DFT results

TiPtSe₃Te in Cm, #8 by rVV10 (remark: doubtful: it relaxed to a cell whose proportions differ from the given one's by over 8%) -> volume of the conventional unit cell (12 atoms) 289.6 Å³